rhombohedral Ce2Rh3Ga [R-3m, no. 166] / r²SCAN / theoretical density: 10.10 g/cc / energy relative to competing phases: -37 meV/atom / cohesive energy per atom: 5.40 eV/atom / DOS at the Fermi level: 0.88 per eV per atom
rhombohedral calcium nitride bromide [R-3m, no. 166] / r2SCAN+rVV10 / magnetization M: 0.00 Bohr magnetons per atom
cubic Sr6Sn2NH [Fm-3m, no. 225] / GGA-PBE / magnetization M: 0.00 Bohr magnetons per atom
Ca2GeAsCl5 [P3m1] / r2SCAN+rVV10 / calculated energy band gap: 1.55 eV
monoclinic Fe5O8 [C2/m, no. 12] / r²SCAN / calculated energy band gap: 0.78 eV
BGaAl2N4 [I-4] / GGA-PBEsol / electron effective mass m*: 0.47 m_e
cubic Fe3WN4 [Pm-3m, no. 221] / r²SCAN / largest local moment: 3.41 μ_B / saturation magnetization: 0.00 T / magnitude of the spin polarization at the Fermi level: 0.0 % / energy gain of the FM state over the most stable alternative spin configuration: -271.9 meV per magnetic atom
trigonal PbZrBr2 [P-3m1, no. 164] / r2SCAN+rVV10 / theoretical density: 7.00 g/cc / energy relative to competing phases: 79 meV/atom / cohesive energy per atom: 4.07 eV/atom / DOS at the Fermi level: 0.26 per eV per atom